Computed values

NdO2H2Cl (P2_1/m) / r2SCAN / mean Bader basin volume (Nd): 16.3 Å³ / mean Bader basin volume (O): 13.6 Å³ / mean Bader basin volume (H): 2.5 Å³ / mean Bader basin volume (Cl): 27.7 Å³
CdHg4As2I4 (P2_1) / r2SCAN+rVV10 / mean Bader basin volume (Hg): 29.8 Å³ / mean Bader basin volume (Cd): 21.7 Å³ / mean Bader basin volume (As): 24.2 Å³ / mean Bader basin volume (I): 46.7 Å³
ZnY4Se2 (C2/m) / r2SCAN+rVV10 / mean Bader basin volume (Y): 20.7 Å³ / mean Bader basin volume (Zn): 35.8 Å³ / mean Bader basin volume (Se): 31.2 Å³
Sr2K3SbO6 (C2/m) / r2SCAN / mean Bader basin volume (K): 19.4 Å³ / mean Bader basin volume (Sr): 17.1 Å³ / mean Bader basin volume (Sb): 9.7 Å³ / mean Bader basin volume (O): 16.2 Å³
Cr2PdSrO8 (P-3) / r2SCAN / mean Bader basin volume (Sr): 17.3 Å³ / mean Bader basin volume (Pd): 14.0 Å³ / mean Bader basin volume (Cr): 7.3 Å³ / mean Bader basin volume (O): 15.7 Å³
C14H14N2NiO5S2 (P-1) / r2SCAN+rVV10 / mean Bader basin volume (N): 13.1 Å³ / mean Bader basin volume (H): 5.3 Å³ / mean Bader basin volume (Ni): 9.5 Å³ / mean Bader basin volume (C): 9.4 Å³ / mean Bader basin volume (O): 16.0 Å³ / mean Bader basin volume (S): 25.4 Å³
NpInBa2S6 (P2_1/c) / r2SCAN+rVV10 / mean Bader basin volume (Ba): 26.7 Å³ / mean Bader basin volume (In): 14.8 Å³ / mean Bader basin volume (Np): 17.7 Å³ / mean Bader basin volume (S): 29.0 Å³
Ga7Cu5La (Imm2) / r2SCAN / mean Bader basin volume (La): 20.6 Å³ / mean Bader basin volume (Cu): 13.5 Å³ / mean Bader basin volume (Ga): 15.8 Å³